## BaTaTeO6 (P-31c)
r²SCAN results
energy above hull (E_hull): 133 meV/atom
energy of cohesion: 5.61 eV/atom
electronic DOS g(EF): 0.26 per eV per atom
bare linear specific-heat coefficient γb: 5.49 mJ/(mol K²)
density: 6.18 g/cm³
formation energy with SOC: -2.343 eV/atom

## Pd2P (Fm-3m), (111)-oriented surface, t_film = 9.8 Å
PBEsol+DMFT results
electronic specific heat coefficient: 2.832 mJ/(mol K²)

## C14H14CdN4S2 (P21/c)
r2SCAN+rVV10 results
lattice vibrational entropy at 50 K: 74 J/(mol K)
lattice vibrational entropy at 100 K: 178 J/(mol K)
lattice vibrational entropy at 200 K: 340 J/(mol K)
lattice vibrational entropy at 298 K: 469 J/(mol K)
lattice vibrational entropy at 600 K: 788 J/(mol K)
lattice vibrational entropy at 1000 K: 1106 J/(mol K)

## B2 CoAl (Pm-3m)
PBEsol+DMFT results
electronic specific heat coefficient: 2.100 mJ/(mol K²)

## YbLu2Po4 (P2/m)
r2SCAN+rVV10 results
energy above hull (E_hull): 9 meV/atom
energy of cohesion: 4.31 eV/atom
electronic DOS g(EF): 0.18 per eV per atom
bare linear specific-heat coefficient γb: 2.94 mJ/(mol K²)
density: 9.34 g/cm³
formation energy with SOC: -1.152 eV/atom

## Ti4C2AsTe (P-6m2)
r²SCAN results
energy above hull (E_hull): 84 meV/atom
energy of cohesion: 5.80 eV/atom
electronic DOS g(EF): 0.43 per eV per atom
bare linear specific-heat coefficient γb: 8.08 mJ/(mol K²)
density: 6.12 g/cm³
formation energy with SOC: -0.909 eV/atom

## SrMnSb2 (P4/nmm)
r2SCAN+rVV10 results
energy above hull (E_hull): 0.0 meV/atom
energy of cohesion: 3.51 eV/atom
electronic DOS g(EF): 0.15 per eV per atom
bare linear specific-heat coefficient γb: 1.40 mJ/(mol K²)
density: 5.75 g/cm³
formation energy with SOC: -0.762 eV/atom

## Co4InGe6 (I-42m)
r²SCAN results
energy above hull (E_hull): 56 meV/atom
energy of cohesion: 4.07 eV/atom
electronic DOS g(EF): 0.46 per eV per atom
bare linear specific-heat coefficient γb: 11.9 mJ/(mol K²)
density: 7.97 g/cm³

## Sr2Cu3AgP4 (P-4m2)
r²SCAN results
energy above hull (E_hull): 81 meV/atom
energy of cohesion: 3.75 eV/atom
electronic DOS g(EF): 0.38 per eV per atom
bare linear specific-heat coefficient γb: 9.1 mJ/(mol K²)
density: 5.63 g/cm³

## TlNi3O6 (C2/m), (010)-oriented surface, t_film = 4.2 Å
PBEsol+DMFT results
electronic specific heat coefficient: 20.80 mJ/(mol K²)

## Ir2Ga2Si (Pbcn)
r2SCAN, harmonic results
edge wavenumber ratio ν_high/ν_low for the first gap in the r2SCAN lattice vibration spectrum (1 in the absence of a gap): 1.1
zero-point energy EZP from r2SCAN phonons: 34.9 meV/atom
r2SCAN phonon entropy Sph(298 K): 159.5 J/(mol K)

## Co6ZnIn5 (Cmmm)
r²SCAN results
energy above hull (E_hull): 198 meV/atom
energy of cohesion: 3.31 eV/atom
electronic DOS g(EF): 0.35 per eV per atom
bare linear specific-heat coefficient γb: 10.0 mJ/(mol K²)
density: 9.29 g/cm³

## YRh3In2 (P-3m1)
r²SCAN results
energy above hull (E_hull): 11 meV/atom
energy of cohesion: 4.92 eV/atom
electronic DOS g(EF): 0.30 per eV per atom
bare linear specific-heat coefficient γb: 4.20 mJ/(mol K²)
density: 9.94 g/cm³

## TaNi2P2 (P-3m1)
r²SCAN results
energy above hull (E_hull): 38 meV/atom
energy of cohesion: 5.49 eV/atom
electronic DOS g(EF): 0.50 per eV per atom
bare linear specific-heat coefficient γb: 5.95 mJ/(mol K²)
density: 8.93 g/cm³
formation energy with SOC: -0.682 eV/atom

## LaSn2Te4 (Cmcm)
r2SCAN+rVV10 results
energy above hull (E_hull): 93 meV/atom
energy of cohesion: 3.80 eV/atom
electronic DOS g(EF): 0.47 per eV per atom
bare linear specific-heat coefficient γb: 7.77 mJ/(mol K²)
density: 6.34 g/cm³
formation energy with SOC: -0.765 eV/atom

## Cd7Te6S (R3m)
r2SCAN, harmonic results
edge wavenumber ratio ν_high/ν_low for the first gap in the r2SCAN lattice vibration spectrum (1 in the absence of a gap): 1.18
zero-point energy EZP from r2SCAN phonons: 19.8 meV/atom
r2SCAN phonon entropy Sph(298 K): 655 J/(mol K)